[DFT-r2SCAN] Y3CoAl3 (C2/m): cell volume V (Z = 4) = 621.6 Å³
[DFT-r2SCAN] NaGaSi (P63/mmc): cell volume V = 135.3 Å³, number of formula units Z = 2